DFT results

Within revTPSS, hexagonal Laves phase ZrAl2 is found to have a net magnetic moment of 0.00 μB per atom. Within r2SCAN, HoB2(10-10) surface in P6/mmm, no. 191 (terminated by B over B and, on the other side, terminated by Ho over B) is found to have a mean surface energy of 2.62 J/m² and a mean tensile surface stress averaged over directions of 1.6 N/m. Within r2SCAN, a largely disordered BaMg gate electrode on a-Al2O3, with 2 interfacial O atoms per nm² (remark: a learned potential made the glass) is found to have a work function of the parted electrode of 2.613 eV and a unrelaxed work of separation of 2.272 J/m². Within r2SCAN, Ba2Pd4SnSb3 in P-4m2, no. 115 is found to have a states at the Fermi level per eV per atom of its element (Ba 5d) of 0.45, a states at the Fermi level per eV per atom of its element (Pd 4d) of 0.33, a states at the Fermi level per eV per atom of its element (Sn 5s) of 0.12, a states at the Fermi level per eV per atom of its element (Sn 5p) of 0.42, a states at the Fermi level per eV per atom of its element (Sb 5s) of 0.042 and a states at the Fermi level per eV per atom of its element (Sb 5p) of 0.59.